DFT results

Within r²SCAN, CuScOS (P4/nmm) is found to have a conventional cell volume of 108.6 Å³, a number of formula units Z of 2 and a volume per atom of 13.58 Å³.
KLi2AsS4 (I-42m, #121) was studied in PET-MAD-S 1.6 (machine-learned potential), where its unit cell volume equals 358.6 Å³, its number of atoms in the cell equals 16 and its volume per atom equals 22.41 Å³.
intermetallic BaLi4Bi2 (R-3m, #166) was studied in SCAN+rVV10, where its cell volume (hexagonal axes) equals 535.8 Å³ and its number of atoms in the cell equals 21.
Within SevenNet-l3i5 (machine-learned potential), the hafnium zirconium oxide Hf3ZrO8 (C2/c, #15) is found to have a unit cell volume of 546.5 Å³ and a number of formula units Z of 4.
Within LDA, AlB2-type YSi2 is found to have a unit-cell volume of 54.45 Å³ and a number of formula units Z of 1.
ZrWTe8 (P422) was studied in PBEsol, where its cell volume (Z = 1) equals 288.7 Å³.
Within PBE, the silver indium antimonide Ag3In4Sb (Pm, #6) is found to have a unit-cell volume (8 atoms) of 193.0 Å³ and a volume per atom of 24.12 Å³.
Within r2SCAN+rVV10, W3RhP2 (P21/m) is found to have a unit-cell volume (12 atoms) of 166.7 Å³.
the copper nickel selenide CuNi4Se8 (F-43m, #216) was studied in r²SCAN, where its unit cell volume (Z = 4) equals 996.3 Å³ and its volume per atom equals 19.16 Å³.
Within optB86b-vdW, ThOTe (P4/nmm, #129) is found to have a cell volume (6 atoms) of 129.4 Å³.
Within r²SCAN, Ga4AlPSb4 (Cm, #8) is found to have a cell volume V of 544.8 Å³, a number of formula units Z of 2 and a volume per atom of 27.24 Å³.
Within PBEsol, the zirconium carbide ZrC (P6/mmm, #191) is found to have a unit cell volume of 79.56 Å³ and a number of formula units Z of 3.
the yttrium copper silicide YCu2Si (Cmcm, #63) was studied in r²SCAN, where its unit-cell volume equals 260.2 Å³, its number of formula units Z equals 4 and its volume per atom equals 16.26 Å³.
intermetallic Co5CuIn6 (Cmmm, #65) was studied in r²SCAN (remark: doubtful), where its cell volume V equals 370.2 Å³, its number of atoms in the cell equals 24 and its volume per atom equals 15.43 Å³.
Within PET-OMat-S (machine-learned potential), the zirconium titanium nitride Zr3TiN4 (R-3m, #166) is found to have a volume of the unit cell (hexagonal axes) of 276.4 Å³, a number of formula units Z of 3 and a volume per atom of 11.52 Å³.
Within r²SCAN, the calcium beryllium fluoride CaBeF4 (I41/a, #88) is found to have a cell volume V (24 atoms) of 259.3 Å³.